DFT results

We ran r2SCAN+rVV10 on Mn₂PtSe₆ (C2/m) and found that its in-plane conduction-band effective mass is 0.83 m0, its electron DOS effective mass is 3.8 m0, its Nc at 300 K is 1.8e+20 cm^-3, its CB1–CB2 separation within the CBM spin channel is 0.10 eV, its effective hole mass is 0.87 m0 and its in-plane mh* is 1.8 m0. We ran r2SCAN+rVV10 on InSnF₃ (Cmc2₁) and found that its in-plane conduction-band effective mass is 0.57 m0, its electron DOS effective mass is 1.1 m0, its Nc at 300 K is 2.8e+19 cm^-3, its splitting between the lowest and second-lowest conduction bands is 0.00 eV, its effective hole mass is 1.7 m0 and its in-plane mh* is 1.1 m0. We ran r2SCAN+rVV10 on CaHBr₂ (C2/m) and found that its in-plane conduction-band effective mass is 0.87 m0, its electron DOS effective mass is 2.1 m0, its Nc at 300 K is 7.4e+19 cm^-3, its splitting between the lowest and second-lowest conduction bands is 0.10 eV, its effective hole mass is 2.4 m0 and its in-plane mh* is 4.5 m0. When YAlTe3 (Ama2) is calculated with r2SCAN+rVV10, the in-plane conduction-band effective mass is 0.33 m0, the electron DOS effective mass is 1.0 m0, the Nc at 300 K is 2.6e+19 cm^-3, the splitting between the lowest and second-lowest conduction bands is 0.14 eV, the effective hole mass is 0.47 m0 and the in-plane mh* is 0.33 m0. When CdAsSe₂Cl (C2/m) is calculated with r2SCAN+rVV10, the in-plane conduction-band effective mass is 0.24 m0, the electron DOS effective mass is 0.56 m0, the Nc at 300 K is 1e+19 cm^-3, the splitting between the lowest and second-lowest conduction bands is 0.63 eV, the effective hole mass is 0.84 m0 and the in-plane mh* is 0.78 m0. We ran r2SCAN+rVV10 on In₂HfF₆ (C2/m) and found that its in-plane conduction-band effective mass is 1.5 m0, its electron DOS effective mass is 3.7 m0, its Nc at 300 K is 1.8e+20 cm^-3, its splitting between the lowest and second-lowest conduction bands is 0.59 eV, its effective hole mass is 1.1 m0 and its in-plane mh* is 1.3 m0. When NpO₂Cl (P2₁/m) is calculated with r2SCAN+rVV10, the in-plane conduction-band effective mass is 2.7 m0, the electron DOS effective mass is 5.1 m0, the Nc at 300 K is 2.9e+20 cm^-3, the CB1–CB2 separation within the CBM spin channel is 0.03 eV, the effective hole mass is 29 m0 and the in-plane mh* is 27 m0. We ran r2SCAN+rVV10 on AuSCl (P1̄) and found that its in-plane conduction-band effective mass is 0.30 m0, its electron DOS effective mass is 0.48 m0, its Nc at 300 K is 8.4e+18 cm^-3, its splitting between the lowest and second-lowest conduction bands is 2.54 eV, its effective hole mass is 2.2 m0 and its in-plane mh* is 1.9 m0. When MgSb2F12 (C2) is calculated with r2SCAN+rVV10, the in-plane conduction-band effective mass is 0.78 m0, the electron DOS effective mass is 0.76 m0, the Nc at 300 K is 1.7e+19 cm^-3, the splitting between the lowest and second-lowest conduction bands is 0.89 eV, the effective hole mass is 13 m0 and the in-plane mh* is 9.1 m0. When Cr₃O₈ (C2/m) is calculated with r2SCAN+U+rVV10, the in-plane conduction-band effective mass is 5.5 m0, the electron DOS effective mass is 6.4 m0, the Nc at 300 K is 4e+20 cm^-3, the CB1–CB2 separation within the CBM spin channel is 1.04 eV, the effective hole mass is 7.1 m0 and the in-plane mh* is 5.0 m0. We ran r2SCAN+rVV10 on HgV2O2F8 (P-1) and found that its in-plane conduction-band effective mass is 3.5 m0, its electron DOS effective mass is 5.6 m0, its Nc at 300 K is 3.3e+20 cm^-3, its splitting between the lowest and second-lowest conduction bands is 0.13 eV, its effective hole mass is 5.5 m0 and its in-plane mh* is 3.9 m0. We ran r2SCAN+rVV10 on MgIn₂S₄ (P1̄) and found that its in-plane conduction-band effective mass is 0.23 m0, its electron DOS effective mass is 0.23 m0, its Nc at 300 K is 2.7e+18 cm^-3, its splitting between the lowest and second-lowest conduction bands is 0.67 eV, its effective hole mass is 1.9 m0 and its in-plane mh* is 1.3 m0. When CdSbAt (P2₁/m) is calculated with r2SCAN+rVV10, the in-plane conduction-band effective mass is 0.16 m0, the electron DOS effective mass is 0.18 m0, the Nc at 300 K is 1.9e+18 cm^-3, the splitting between the lowest and second-lowest conduction bands is 0.84 eV, the effective hole mass is 0.63 m0 and the in-plane mh* is 0.44 m0. When Ni₂(TeO₃)Cl₂ (P2₁/m) is calculated with r2SCAN+U+rVV10, the in-plane conduction-band effective mass is 6.9 m0, the electron DOS effective mass is 3.8 m0, the Nc at 300 K is 1.9e+20 cm^-3, the CB1–CB2 separation within the CBM spin channel is 0.01 eV, the effective hole mass is 2.2 m0 and the in-plane mh* is 2.1 m0. When BiAuO2 (P21/m) is calculated with r2SCAN, the in-plane conduction-band effective mass is 0.53 m0, the electron DOS effective mass is 0.39 m0, the Nc at 300 K is 6.1e+18 cm^-3, the splitting between the lowest and second-lowest conduction bands is 1.27 eV, the effective hole mass is 1.0 m0 and the in-plane mh* is 0.78 m0. We ran r2SCAN+rVV10 on TiNbO₄(OH) (Pnma) and found that its in-plane conduction-band effective mass is 1.3 m0, its electron DOS effective mass is 4.2 m0, its Nc at 300 K is 2.2e+20 cm^-3, its splitting between the lowest and second-lowest conduction bands is 0.00 eV, its effective hole mass is 5.8 m0 and its in-plane mh* is 4.5 m0.